{"formula": "CoPSe", "sg": "P21/c", "case": "at 3 GPa", "xc": "r2SCAN", "mean atomic volume [Å³ per atom]": 14.6}
{"formula": "Ga2Se5", "sg": "C2/m", "xc": "r²SCAN+D4", "ΔEf [eV per atom]": -0.46}
{"formula": "Cu2CdGeTe2Se2", "sg": "Fmm2, No. 42", "case": "substitutional F on the Se site (F_{Se}), growth conditions giving the lowest defect formation energy", "xc": "r²SCAN+rVV10 with HSE06 band edges", "defect formation energy E^f for a mid-gap Fermi level [eV]": 1.54}
{"formula": "Y-Sc-Ir-Zn compound YScIrZn", "sg": "F-43m, No. 216", "xc": "r2SCAN", "reflectance at a wavelength of 450 nm [%]": 37, "reflectance at a wavelength of 550 nm [%]": 32, "reflectance at a wavelength of 633 nm [%]": 38, "reflectance at a wavelength of 650 nm [%]": 39}
{"formula": "Co2Pt3Cu", "sg": "P4/mmm", "xc": "PBEsol+DMFT", "maximum dynamically screened moment of a d shell in the paramagnetic state [Bohr magnetons]": 1.321, "maximum short-time (τ = 0) d-shell moment [Bohr magnetons]": 1.800, "quasi-particle mass in units of the bare band mass": 2.685}
{"formula": "Li2Cd3GeTe3Se2S", "sg": "P1", "xc": "r²SCAN+rVV10", "density ρ [g/cm^3]": 5.11, "decomposition energy ΔEd (compound minus competing phases) [meV/atom]": 39, "E_coh per atom [eV per atom]": 2.97}
{"formula": "thiocarbamide (CH4N2S)", "sg": "Pmc21, No. 26", "xc": "r²SCAN+rVV10", "energy above the convex hull [meV/atom]": 19, "E_coh per atom [eV per atom]": 3.97, "density ρ [g/cm^3]": 1.51}
{"formula": "Ag2CdGeO4", "sg": "I-4, No. 82", "case": "electrons in the conduction band", "xc": "HSE06 + spin-orbit coupling", "thermoelectric power (TEP) at 900 K with doping of 1e+18 per cubic centimetre [μV/K]": -441, "thermoelectric power (TEP) at 900 K with doping of 1e+19 per cubic centimetre [μV/K]": -278, "thermoelectric power (TEP) at 900 K with doping of 1e+20 per cubic centimetre [μV/K]": -112}
{"formula": "palladium boride Pd16B3", "sg": "C2/c, No. 15", "case": "(010) surface", "xc": "r2SCAN", "surface energy σ [J m-2]": 1.59}
{"formula": "Na4NiTeO6", "sg": "P-1", "xc": "r²SCAN+U", "avg. Bader charge (Na) [e]": 0.87, "avg. Bader charge (Ni) [e]": 1.29, "avg. Bader charge (Te) [e]": 3.32, "avg. Bader charge (O) [e]": -1.35}
{"formula": "potassium strontium fluorocarbonate (KSr(CO3)F)", "sg": "P-6m2, No. 187", "xc": "r2SCAN", "O quadrupolar coupling magnitude [MHz]": 6.97, "highest-frequency O NQR line [MHz]": 1.85, "electric field gradient Vzz at F [×10²¹ V/m²]": -1.09, "asymmetry parameter η of the F EFG tensor": 0.00}
{"formula": "GdCuPb", "sg": "P63/mmc", "xc": "r2SCAN", "electric field gradient Vzz at Gd [×10²¹ V/m²]": -2.90, "asymmetry parameter η of the Gd EFG tensor": 0.07, "Gd quadrupolar coupling magnitude [MHz]": 89.0, "highest-frequency Gd NQR line [MHz]": 44.5, "electric field gradient Vzz at Cu [×10²¹ V/m²]": 3.15, "asymmetry parameter η of the Cu EFG tensor": 0.03}
{"formula": "lanthanum manganese chromium oxide La2MnCrO6", "sg": "P-1, No. 2", "xc": "r²SCAN+U shifted to the HSE06 gap", "theoretical absorption edge offset above Eg [eV]": 0.43, "direct optical absorption onset E_onset at 10 μm⁻¹ [eV]": 4.58, "direct absorption coefficient at 589 nm [per μm]": 0.00, "η_max of an ideal 0.5 μm thick solar cell (direct transitions only) [%]": 4.4}
{"formula": "Ca-Cu-Al compound Ca6Cu2Al", "sg": "Immm, No. 71", "xc": "r2SCAN", "bulk resistivity times mean free path along the axis where the product is largest [×10⁻¹⁶ Ω m²]": 48.4}
{"formula": "VNi5Cu2", "sg": "I4/mmm", "xc": "r2SCAN", "C11 [GPa]": 294, "C12 [GPa]": 163, "C13 [GPa]": 185, "C33 [GPa]": 266, "C44 [GPa]": 130, "C66 [GPa]": 132}
{"formula": "elpasolite Rb2NaGaF6", "case": "temperature: 300 K", "xc": "r2SCAN", "100 × F_cubic/F_harmonic at classical thermal displacements": 23, "percent of heat-carrying phonon scattering due to four-phonon processes": 17, "off-diagonal contribution to lattice thermal conductivity in percent": 8}